monoclinic Sr3NiAg [C2/m], (010) surface, 8.2-Å-thick slab by PBEsol (remark: doubtful: the cells may differ in a second way, such as a distortion that only some of them made, so their differences needn't come from the stated change) -> density of states within about 0.2 eV of the Fermi level 0.764 states/eV per atom
Mg3La3Zn2Al [P-62m] by HSEsol -> density of states within about 0.2 eV of the Fermi level 0.613 states/eV per atom, shear modulus (Hill average) 23.04 GPa, Young's modulus (Hill average) 59.62 GPa, elastic constant C11 65.78 GPa, elastic constant C12 37.94 GPa, elastic constant C13 36.44 GPa
rhombohedral Ti2IrNi3 [R-3m] by LDA (VWN) -> density of states within about 0.2 eV of the Fermi level 1.266 states/eV per atom
PdSe2F [C2221] by MS-PBEl -> density of states within about 0.2 eV of the Fermi level 0.493 states/eV per atom
monoclinic AuAsTe [C2/m], (001) surface, 19.7-Å-thick slab by mTASK -> density of states within about 0.2 eV of the Fermi level 0.164 states/eV per atom
rhombohedral Sr2CuZn [R3m], +3.6% uniaxial strain parallel to [11-20] by r2SCAN -> density of states within about 0.2 eV of the Fermi level 0.680 states/eV per atom, mean Fermi velocity 5.052 10⁵ m/s, energy relative to the unstrained cell 3.205 meV/atom, uniaxial stress, positive in tension 0.926 GPa
rhombohedral Au3InSnBi [R3], shear strain of +5.4% between the [11-20] and [1-100] directions by optB88-vdW -> density of states within about 0.2 eV of the Fermi level 0.405 states/eV per atom
monoclinic Zr2NbC2 [C2/c], constrained to the Ta2NbC2 lattice by HSE06 -> density of states within about 0.2 eV of the Fermi level 0.372 states/eV per atom
W2Ru [Cmmm] by HSE06 -> density of states within about 0.2 eV of the Fermi level 0.556 states/eV per atom
orthorhombic Al4NAs3 [Amm2], +1.5% biaxial strain parallel to (001) by PBEsol (remark: doubtful: the average over energy may be far from the value at the Fermi level itself, and can even change the other way) -> density of states within about 0.2 eV of the Fermi level 0.131 states/eV per atom
tetragonal In4LaCd [P4/mmm] by AM05+SOC -> density of states within about 0.2 eV of the Fermi level 0.597 states/eV per atom
tetragonal Zr6IrPd [I4/mmm], constrained to the Ti6IrPd lattice by r2SCAN+SOC -> density of states within about 0.2 eV of the Fermi level 0.686 states/eV per atom
hexagonal MgZrAg [P63/mmc] by r2SCAN -> density of states within about 0.2 eV of the Fermi level 0.513 states/eV per atom, Drude plasma energy (mean over directions) 3.971 eV, Drude plasma energy (in the basal plane) 2.390 eV, Drude plasma energy (along c) 5.990 eV, resistivity times mean free path, ρλ (mean over directions) 16.77 10⁻¹⁶ Ω m², resistivity times mean free path, ρλ (in the basal plane) 31.92 10⁻¹⁶ Ω m²
orthorhombic Ta2ZrMoP4 [Pmm2] by rMS-RPBEl -> density of states within about 0.2 eV of the Fermi level 0.253 states/eV per atom
tetragonal V5Cr4 [I4/mmm], (110) surface, 12.3-Å-thick slab by r2SCAN+rVV10 -> density of states within about 0.2 eV of the Fermi level 1.001 states/eV per atom
tetragonal BaAu2GaGe [I-4m2], -2.25% biaxial strain parallel to (110) by rev-vdW-DF2 -> density of states within about 0.2 eV of the Fermi level 0.462 states/eV per atom, energy relative to the unstrained cell 4.735 meV/atom, mean in-plane stress, positive in tension -1.449 GPa
NbAu [Cmme] by vdW-DF3-opt1 -> density of states within about 0.2 eV of the Fermi level 0.590 states/eV per atom, mean Fermi velocity 5.233 10⁵ m/s
tetragonal YNiHgGe2 [I-4m2], +0.75% biaxial strain parallel to (001) by r2SCAN+rVV10 -> density of states within about 0.2 eV of the Fermi level 0.245 states/eV per atom, energy relative to the unstrained cell 0.974 meV/atom, mean in-plane stress, positive in tension 1.002 GPa
hexagonal TaN [P-62m], P = 8 GPa by HISS -> density of states within about 0.2 eV of the Fermi level 0.057 states/eV per atom
tetragonal ZrMoN [P4/nmm], P = 16 GPa by PBEsol -> density of states within about 0.2 eV of the Fermi level 0.403 states/eV per atom
monoclinic Pd4Cu3Sn2 [C2/m], -1% biaxial strain parallel to (100) by r2SCAN+D3(BJ)-ATM -> density of states within about 0.2 eV of the Fermi level 0.266 states/eV per atom, energy relative to the unstrained cell 2.360 meV/atom, mean in-plane stress, positive in tension -2.414 GPa
tetragonal VPd7 [I4/mmm], uniaxially strained by +2% along [110], zero transverse strain by optB88-vdW -> density of states within about 0.2 eV of the Fermi level 1.013 states/eV per atom
hexagonal MnIn [P6/mmm], -1% uniaxial strain parallel to [11-20] by MS1 -> density of states within about 0.2 eV of the Fermi level 0.556 states/eV per atom, spin polarisation near the Fermi level -51.18 %, largest spin moment on one atom 3.733 μB
orthorhombic TiTa3 [Cmcm] by r2SCAN -> density of states within about 0.2 eV of the Fermi level 1.520 states/eV per atom
ZnAsS [Pmn21] by r2SCAN -> density of states within about 0.2 eV of the Fermi level 0.312 states/eV per atom, Drude plasma energy (mean over directions) 4.492 eV, resistivity times mean free path, ρλ (mean over directions) 17.67 10⁻¹⁶ Ω m²
tetragonal MoNi [P4/nmm] by r2SCAN+rVV10 -> density of states within about 0.2 eV of the Fermi level 1.143 states/eV per atom, mean Fermi velocity 2.203 10⁵ m/s
orthorhombic NbRu4Ge3 [Pmmm] by r2SCAN -> density of states within about 0.2 eV of the Fermi level 0.366 states/eV per atom
tetragonal PbGeAs2 [P-4m2] by rMGGAC -> density of states within about 0.2 eV of the Fermi level 0.350 states/eV per atom, mean Fermi velocity 5.751 10⁵ m/s
MoRh4Cu [I422] by BEEF-vdW -> density of states within about 0.2 eV of the Fermi level 1.223 states/eV per atom
rhombohedral VS2 [R-3m], +1.6% biaxial strain parallel to (0001) by LDA -> density of states within about 0.2 eV of the Fermi level 0.804 states/eV per atom, mean Fermi velocity 2.727 10⁵ m/s, largest spin moment on one atom 0.000 μB
hexagonal Pd6In2BiSb [P-6m2] by optPBE-vdW -> density of states within about 0.2 eV of the Fermi level 0.563 states/eV per atom
Ag5Cu3 [P4/mmm] by r2SCAN -> density of states within about 0.2 eV of the Fermi level 0.265 states/eV per atom